DFT results

| compound | symmetry | case | functional | remark | magnetic moment [μB/atom] |
|---|---|---|---|---|---|
| Co3Si | Pm-3m | +1.5% biaxial strain in the (111) plane | r2SCAN+SOC | doubtful: the run may have ended in a false, metastable or unconverged electronic or spin state | 0.92 |
| Li3Sr2USe6 | C2/m | - | r2SCAN+rVV10 | - | 0.00 |
| Ca2MgRhO6 | R-3 | (0001) in-plane biaxial strain of -3.6% | HSE06 | not the ground state | 0.30 |
| SrMn2As2 | P-3m1 | - | SCAN | in its own antiferromagnetic order | 0.00 |
| Re2CoGa | F-43m | - | r²SCAN | - | 0.48 |
| BaTi5Al3 | P21/c | - | r²SCAN | - | 0.02 |
| In5Si2 | P3m1 | - | r²SCAN | - | 0.00 |
| AlN | F-43m | - | r2SCAN+rVV10 | - | 0.00 |
| Cs2PbNp3S8 | R3m | - | r2SCAN+rVV10 | - | 0.00 |
| paramelaconite (Cu4O3) | - | - | BLYP | in its own antiferromagnetic order | 0.00 |
| Mg3In2S6 | C2/m | - | r²SCAN | - | 0.00 |
| Cs2Au3Si4O8 | P6/mmm | - | r²SCAN | - | 0.00 |
| BiFe6O2(PO4)6 | Pm | - | r2SCAN+U | - | 0.00 |
| KNpO2(NO3)3 | C2/c | - | r²SCAN | - | 0.06 |
| CsCdUBr6 | P312 | - | r2SCAN+U | - | 0.33 |
| LuRh2Ni | P4/mmm | on the lattice of LuPt2Ni | WC | - | 0.00 |
| Fe3InSnS2 | R-3m | - | r²SCAN | - | 1.00 |
| Ni2Zn2Ge | P-3m1 | - | r²SCAN | - | 0.00 |
| Li2AgSiF8 | Cmmm | - | r²SCAN | - | 0.00 |
| Fe3Zn10 | Fmm2 | - | r²SCAN | - | 0.55 |
| BaAlIrO6 | P312 | - | r²SCAN | - | 0.00 |
| Y5InGa2 | I4/mcm | - | r²SCAN | - | 0.16 |
| Ca3MgTeSeBr4 | R3m | - | HSE06+D3 | - | 0.00 |
| Rb2MnMoN4 | C2 | - | r²SCAN | - | 0.12 |
| SrGe2O5 | C2/c | - | r²SCAN | - | 0.00 |
| alpha-SnSe | Pnma | - | r2SCAN+rVV10 | - | 0.00 |
| YCoB | P4/nmm | - | r2SCAN+rVV10 | - | 0.00 |
| SrGa2O4 | P63 | - | r²SCAN | - | 0.00 |
| CrNi3 | Pmmm | (001) in-plane biaxial strain of +0.5% | TASK | - | 0.91 |
| FePt2Mn | C2/m | - | HSE06 | doubtful: the cell isn't fully relaxed | 2.13 |
| MgCr2O6 | C2/m | - | r2SCAN+U | - | 0.00 |
| Na3Y2MoO6 | C2/m | - | r2SCAN+U | - | 0.00 |